Computed values

crystal	symmetry	system	theory	remark	formation energy [eV]
Be2Cd2Zn3S7	Cm	neutral Be vacancy (site 1 of 2), 42-atom cell, from the pure elements	SevenNet-l3i5 (machine-learned potential)	-	3.9
scheelite-type SrZnF4	-	neutral Zn vacancy defect (Vac_Zn), at the Zn-rich extreme	r2SCAN	-	9.1
MgSc2HfO6	R3	neutral Sc interstitial, 40-atom cell, from the pure elements	PET-OMat-S (machine-learned potential)	-	2.8
WVS3Se	P3m1, #156	neutral native Se interstitial (Se_i), 36-atom supercell, elemental reference states	GAM	doubtful: it includes the strain energy of another functional's geometry	2.6
Pb7S3Se4	Cm, #8	neutral Se-on-S antisite (Se_S) (site 2 of 3), 42-atom supercell, elemental reference states	SCAN+rVV10	doubtful: it includes the strain energy of another functional's geometry	0.1
TiNiAl2 intermetallic	P3m1, #156	neutral Ni-on-Al antisite (Ni_Al) (12-fold site), 36-atom supercell, elemental reference states	r2SCAN+rVV10	-	-0.7
vanadium tungsten tantalum sulfide (VW2TaS8)	P3m1, #156	neutral S vacancy defect (Va_S) (site 2 of 8), 36-atom supercell, elemental reference states	rVV10	-	1.3
magnesium beryllium zinc telluride (MgBeZn2Te4)	P3m1, #156	neutral Te vacancy defect (Vac_Te) (next to 3 Mg and 1 Zn), 32-atom supercell, elemental reference states	HSE06	doubtful: it includes the strain energy of another functional's geometry	3.2
Cu8In3Sn intermetallic	P3m1, #156	neutral In vacancy defect (Vac_In) (next to 12 Cu, 1 In and 3 Sn), 36-atom supercell, elemental reference states	HSE06	doubtful: it includes the strain energy of another functional's geometry	0.3
Ta2MoSe4Te2	P3m1, #156	neutral Ta vacancy defect (Vac_Ta) (site 1 of 2), 36-atom supercell, elemental reference states	rVV10	doubtful: the cells may differ in a second way, such as a distortion that only some of them made, so their differences needn't come from the stated change	3.4
titanium tantalum carbide (Ti4TaC4)	I4/m, #87	neutral Ta vacancy defect (Vac_Ta), 36-atom supercell, elemental reference states	HSE06	doubtful: it includes the strain energy of another functional's geometry	5.0